Compound & Space group & Theory & Result \\
\hline
cubic ScZr$_3$N$_4$ & Pm-3m & r2SCAN & volume of the conventional unit cell (Z = 1) 94.96 Å³ \\
monoclinic Ti$_3$Pd$_7$ & C2/m & MEAM (force field) & cell volume 300.3 Å³; number of formula units Z 2; volume per atom 15.02 Å³ \\